DFT results

Task: estimate the PBEsol result for ScGaO3 (Pm-3m).
Answer: unit cell volume (Z = 1) 52.42 Å³ and volume per atom 10.48 Å³

Q: What does PBE give for AlCuNb (Cmcm, No. 63)?
A: The unit-cell volume (24 atoms) is 354.2 Å³ and the volume per atom is 14.76 Å³.

Task: estimate the SevenNet-0 (machine-learned potential) result for O₆Sr₂TaTi (P4/mmm, No. 123).
Answer: volume of the conventional unit cell (Z = 1) 129.5 Å³

Task: estimate the r2SCAN0 result for Er6MnAl5O18 (P21).
Answer: cell volume (60 atoms) 600.6 Å³